PBE+D3(BJ) predicts that AsPN2Br4 in Cm, No. 8 has a volume of the conventional unit cell (16 atoms) of 452.7 Å³. r2SCAN gives KU2Se6 in Immm, No. 71 a volume of the conventional unit cell of 500.2 Å³ and a number of atoms in the cell of 18. r2SCAN gives K2TiF6 in P-3m1 a volume of the conventional unit cell of 129.5 Å³ and a number of formula units Z of 1. r2SCAN+rVV10 predicts that Rb2ThCl6 in P21/c, No. 14 has a volume of the conventional unit cell of 599.8 Å³ and a number of formula units Z of 2. LDA predicts that rock-salt ScN has a volume of the conventional unit cell of 86.99 Å³ and a number of formula units Z of 4. LDA predicts that rock-salt NaBr in Fm-3m has a volume of the conventional unit cell (Z = 4) of 197.1 Å³. PBEsol predicts that Mg2ZnAs2 in I4/mmm, No. 139 has a volume of the conventional unit cell of 228.6 Å³, a number of atoms in the cell of 10 and a volume per atom of 22.86 Å³. PBEsol predicts that S in P3121, No. 152 has a volume of the conventional unit cell (3 atoms) of 74.29 Å³. PBEsol gives Sr2AlGeAs in P21/m, No. 11 a volume of the conventional unit cell (Z = 2) of 286.0 Å³ and a volume per atom of 28.60 Å³. GFN1-xTB (tight binding) predicts that SnGe in R-3m, No. 166 has a volume of the conventional unit cell (hexagonal axes) of 340.8 Å³ and a number of formula units Z of 6. r2SCAN predicts that Ta2RhZn in R-3m has a volume of the conventional unit cell (hexagonal axes, Z = 18) of 1149 Å³ and a volume per atom of 15.96 Å³. r2SCAN gives Tl2MoO6 in P21/c a volume of the conventional unit cell (36 atoms) of 469.1 Å³.